First-principles data

Calculations on BeSiAs₂ (No. 38) with PBEsol yield a unit-cell volume (Z = 8) of 603.1 Å³. Calculations on AuAlS2 (I-42d) with revM06 yield a unit-cell volume (16 atoms) of 337.9 Å³. With HSEsol, we obtain for ScTiP (No. 129) a unit-cell volume (6 atoms) of 96.65 Å³. With AM05, we obtain for Pb3GeSn2 (P3m1) a unit-cell volume (Z = 2) of 434.4 Å³ and a volume per atom of 36.20 Å³. With r²SCAN, we obtain for ZrMn2Si2 (I4/mmm) a unit-cell volume (10 atoms) of 144.8 Å³. Calculations on PbAc₂MgO₆ (No. 14) with r²SCAN yield a unit-cell volume (Z = 2) of 286.0 Å³. With r²SCAN, we obtain for Ga₃AsS₂ (No. 156) a unit-cell volume of 136.0 Å³, a number of formula units Z of 1 and a volume per atom of 22.67 Å³. With GFN1-xTB (tight binding), we obtain for InGaN₂ (No. 26) a unit-cell volume (8 atoms) of 119.0 Å³. Calculations on CsAs₄N₃O₆ (No. 191) with HSE06 yield a unit-cell volume of 253.3 Å³, a number of atoms in the cell of 14 and a volume per atom of 18.09 Å³. Calculations on Sn₃AsTe₂ (No. 139) with r2SCAN+rVV10 yield a unit-cell volume of 345.8 Å³ and a number of atoms in the cell of 12. With PBEsol, we obtain for Ga₃AlNAs₃ (No. 6) a unit-cell volume of 152.7 Å³ and a number of formula units Z of 1. With PBEsol, we obtain for Hf₅Zr₃Pt₂Cu₂ (No. 8) a unit-cell volume (24 atoms) of 449.6 Å³ and a volume per atom of 18.73 Å³.